First-principles data

Within PET-OMat-S+D3(BJ) (machine-learned potential), Ga3NAs2 (No. 119) is found to have a conventional cell volume (12 atoms) of 222.3 Å³ and a volume per atom of 18.52 Å³. C14H14N4O2 (No. 2) was studied in r²SCAN+rVV10, where its volume of the unit cell equals 603.8 Å³, its number of atoms in the cell equals 68 and its volume per atom equals 8.880 Å³.